According to r²SCAN with HSE06 band edges, the Al_Si defect in delta′-SrSiO₃ (site 4e at 0.16 0.09 0.41, in the growth that favours it most) has a formation energy with the Fermi level at midgap of 0.17 eV. At the r²SCAN with HSE06 band edges level, the Li_Zn defect in spinel ZnSc₂O₄ (in the growth that favours it most) shows a formation energy with the Fermi level at midgap of 0.26 eV. According to r²SCAN+rVV10 with HSE06 band edges, the V_P defect in In₇GaP₈ (No. 216) (site 16e at 0.88 0.88 0.88, in the growth that favours it most) has a formation energy with the Fermi level at midgap of 1.73 eV. According to r²SCAN+rVV10 with HSE06 band edges, the F_Se defect in As₂Se₂S (No. 12) (site 4i at 0.48 0 0.72, in the growth that favours it most) has a formation energy with the Fermi level at midgap of 0.77 eV. According to r²SCAN+rVV10 with HSE06 band edges, the V_H defect in C₇H₁₀Al₃FNO₁₂P₃ (No. 2) (site 2i at 0.07 0.42 0.41, in equilibrium with the phases into which the crystal would decompose) has a formation energy with the Fermi level at midgap of 2.45 eV. At the r²SCAN with HSE06 band edges level, the Al_B defect in wurtzite BP (in the growth that favours it most) shows a formation energy with the Fermi level at midgap of 2.69 eV. According to r²SCAN with HSE06 band edges, the Ce_In defect in InAl₃P₄ (No. 215) (in the growth that favours it most) has a formation energy with the Fermi level at midgap of 2.60 eV. At the r²SCAN with HSE06 band edges level, the Cu_Mg defect in Cs₄Mg₃H₁₀ (No. 64) (site 4a at 0 0 0, in equilibrium with the phases into which the crystal would decompose) (remark: further charges may be stable) shows a formation energy with the Fermi level at midgap of 1.76 eV. At the r²SCAN with HSE06 band edges level, the Li_Zn defect in CuZn₂GaS₄ (No. 121) (in the growth that favours it most) shows a formation energy with the Fermi level at midgap of -0.12 eV. According to r²SCAN with HSE06 band edges, the As_P defect in Ca₃Ge₂P₄ (No. 14) (site 4e at 0.49 0.2 0.77, in the growth that favours it most) has a formation energy with the Fermi level at midgap of 0.03 eV.